DFT results

[r²SCAN] DyIn₃O₆ [Ia3̄, no. 206]: cell volume V = 1088 Å³, number of formula units Z = 8, volume per atom = 13.60 Å³
[PET-OMAD-S (machine-learned potential)] tolovkite (IrSbS): unit-cell volume = 218.7 Å³, number of atoms in the cell = 12